First-principles data

Q: What does r²SCAN give for the rhodium zinc boride Rh8Zn5B4 (Cmmm, no. 65)?
A: The electronic DOS at the Fermi energy is 0.23 per eV per atom.

Task: estimate the GGA-PBEsol result for the (1 1 2) surface plane of lithium ruthenium hydride Li4RuH5 (I4/m, no. 87).
Answer: surface formation energy 0.73 J m-2

Q: What does r²SCAN give for Mg3ZnO4 (Cmmm)?
A: The strongest IR peak position is 376 1/cm, the integrated intensity of the strongest infrared absorption band is 1526 km/mol, the total IR intensity is 4878 km/mol and the maximum polar-mode LO frequency ωLO is 686 1/cm.

Q: What does r²SCAN+rVV10 with HSE06 band edges give for cubic VFeSb(100) deposited on loellingite FeAs2(101)?
A: The band offset VBM(film) − VBM(substrate) is -0.25 eV and the band offset CBM(film) − CBM(substrate) is -0.13 eV.

Q: What does r²SCAN give for the thallium tantalum sulfide TlTa2S4 (Imm2, no. 44)?
A: The cell volume per atom is 22.7 Å^3/atom.

Q: What does GGA-PBEsol give for the scandium titanium indium oxide Sc2TiInO6 (R3, no. 146) (pressure: 4 GPa)?
A: The electronic density of states near the Fermi level (within about 0.2 eV) is 0.411 states/eV per atom, the spin polarization near the Fermi level is 74.56 % and the maximum local spin moment is 0.646 Bohr magnetons.

Task: estimate the HSE06 result for LiH2OCl (Pmma).
Answer: E_form -1.43 eV atom⁻¹
As measured, LiH2OCl (phase not stated) has a formation enthalpy of -170.31 kcal/mol, or -1.4771 eV/atom (298 K).

Q: What does HSE06 give for C12H24N2O6S2V (P1, no. 1)?
A: The calculated Eg^dir is 4.15 eV.

Q: What does r²SCAN+rVV10 with HSE06 band edges give for a Se_Zn center in ordered Cd0.5Zn0.5Se (I-42d, no. 122) (under the most favorable growth conditions for the defect)?
A: The E_form (EF at midgap) is 1.63 eV.

Q: What does HSE06 give for AgGaSiO4 (I-4, no. 82)?
A: The calculated Eg^dir is 4.09 eV and the calculated band gap in the presence of spin-orbit coupling is 3.52 eV.

Task: estimate the r²SCAN+rVV10 result for the strontium indium arsenide Sr3In2As4 (C2/c, no. 15).
Answer: one-dimensional r.m.s. amplitude of vibration of strontium atoms at 298 K 0.120 Å, one-dimensional r.m.s. amplitude of vibration of indium atoms at 298 K 0.101 Å and one-dimensional r.m.s. amplitude of vibration of arsenic atoms at 298 K 0.104 Å

Task: estimate the BLYP result for wurtzite AlN (P63mc).
Answer: bulk modulus 186 GPa
As measured, it has a bulk modulus of 210 GPa (wurtzite, 300 K, adiabatic, derived from single-crystal stiffnesses).

Task: estimate the MACE-MPA-0 (machine-learned potential) result for intermetallic V6RuPd (Pm-3, no. 200).
Answer: E_form -0.22 eV atom⁻¹

Q: What does r²SCAN+SOC give for intermetallic VRhPd2 (Pmmn, no. 59)?
A: The magnetic anisotropy energy density is 0.13 MJ/m³ and the magnetocrystalline anisotropy energy is 0.045 meV per magnetic atom.

Task: estimate the r²SCAN result for intermetallic PrZn2Al2 (I4/mmm, no. 139).
Answer: one-dimensional r.m.s. amplitude of vibration of praseodymium atoms at 298 K 0.075 Å, one-dimensional r.m.s. amplitude of vibration of zinc atoms at 298 K 0.089 Å and one-dimensional r.m.s. amplitude of vibration of aluminum atoms at 298 K 0.087 Å

Task: estimate the r²SCAN result for intermetallic Mg2Au4Sn (C2/m, no. 12).
Answer: plasma frequency 5.85 eV, rms band velocity at the Fermi level 9.85 ×10⁵ m/s, ρ·λ 14.7 ×10⁻¹⁶ Ω m², smallest principal plasma frequency 5.32 eV, plasma frequency along the direction where it is highest 6.12 eV and best-axis ρλ 13.4 ×10⁻¹⁶ Ω m²

Task: estimate the DD-RSH-CAM with spin-orbit coupling result for CsCl-type CsAu (Pm-3m, no. 221) (single point on the r2SCAN geometry).
Answer: calculated Eg^dir 1.62 eV

Q: What does PET-OMat-S (machine-learned potential) give for intermetallic Ni2AgGa2 (P-3m1, no. 164) (at the lattice parameters of Pt2AgGa2)?
A: The lowest q = 0 optical phonon frequency ν_opt (minus sign if imaginary) is 80.49 1/cm.

Q: What does r²SCAN give for TiAsS (Immm, no. 71)?
A: The average Bader charge of Ti is 1.65 e, the average Bader charge of As is -0.65 e and the average Bader charge of S is -1.00 e.

Q: What does r²SCAN give for intermetallic ScHfCoZn (P4mm, no. 99)?
A: The bulk modulus is 108 GPa.

Q: What does HSE06 give for Hf2ZrCo4Ge2Si2 (Immm, no. 71)?
A: The electronic density of states near the Fermi level (within about 0.4 eV) is 0.352 states/eV per atom.

Q: What does r²SCAN give for the copper platinum gallium oxide CuPtGaO4 (Imma, no. 74)?
A: The E above hull is 76 meV/atom, the cohesive energy is 4.50 eV atom⁻¹, the mass per unit volume is 8.43 g/cm^3 and the ΔEf with SOC is -1.118 eV atom⁻¹.

Task: estimate the r²SCAN+rVV10 result for ordered Hg0.5Zn0.5Te (Pmc21, no. 26).
Answer: n-type DOS effective mass 0.056 m_0, Nc at 300 K 3.3e+17 cm^-3, CB1–CB2 separation 0.58 eV, hole eff. mass 0.47 m_0, valence band DOS mass 0.62 m_0 and effective density of states in the valence band at 300 K 1.2e+19 cm^-3

Q: What does GGA-PBEsol give for CmPd3 (Pm-3m, no. 221) (remark: not the ground state)?
A: The electronic density of states near the Fermi level (within about 0.2 eV) is 0.487 states/eV per atom, the mean Fermi velocity ⟨vF⟩ is 4.405 10⁵ m/s, the spin polarization near the Fermi level is 2.42 % and the maximum local spin moment is 6.587 Bohr magnetons.

Q: What does r²SCAN give for intermetallic BaSrAgIn (Amm2, no. 38)?
A: The Ba 5p orbital occupancy per atom is 6.0, the barium 5p band centre (filled states only, Fermi level at zero) is -14.26 eV, the Ag 4d orbital occupancy per atom is 9.9, the silver 4d band centre (filled states only, Fermi level at zero) is -4.87 eV, the In 5s orbital occupancy per atom is 1.7 and the indium 5s band centre (filled states only, Fermi level at zero) is -5.26 eV.

Q: What does r²SCAN give for intermetallic Mn2Pd3Pt3 (Pmmm, no. 47)?
A: The 3d-projected local density of states at the Fermi level per eV per manganese atom is 0.19, the 4d-projected local density of states at the Fermi level per eV per palladium atom is 0.89 and the 5d-projected local density of states at the Fermi level per eV per platinum atom is 0.94.

Task: estimate the rev-vdW-DF2 result for tetragonal Heusler Rh2FeSn.
Answer: lattice parameter along the a axis 4.116 Å and cell length c 7.056 Å
When it is measured, a = 4.15, c = 6.912 Å (tetragonally distorted Heusler, 293 K).

Q: What does r²SCAN give for the calcium palladium gallium silicide CaPdGa2Si (Cmcm, no. 63)?
A: The electronic DOS at the Fermi energy is 0.30 per eV per atom.

Task: estimate the r²SCAN result for Na6BiF12 (P-1).
Answer: nearest-neighbour bond length d(Bi–F) 2.00 Å, nearest-neighbour F–F distance 2.00 Å and nearest-neighbour bond length d(Na–F) 2.16 Å

Q: What does r²SCAN+rVV10 give for a dilute Si solute in Cu2HgSnTe4 (I-42m) (remark: it replaces Sn; with a chemical potential of -0.5 eV for the replaced atom)?
A: The solution energy relative to the elemental solute is -0.09 eV.

Task: estimate the r²SCAN+rVV10 result for tetragonal SrS2(112) on a hexagonal SrAgP(10-12) substrate.
Answer: work of separation per unit area 1.23 J m-2, minimum atom–atom distance between film and substrate 2.85 Å and interfacial dipole energy -0.28 eV

Task: estimate the HSE06 result for juangodoyite Na2Cu(CO3)2.
Answer: calculated Eg^dir 4.30 eV